Simulation summary

* Ti2CoNi (P4/mmm): r²SCAN + spin-orbit coupling orbital moments (spins along c, Ti) -0.005 μB, orbital moments (spins along c, Co) 0.041 μB, orbital moments (spins along a, Ti) -0.004 μB, orbital moments (spins along a, Co) 0.042 μB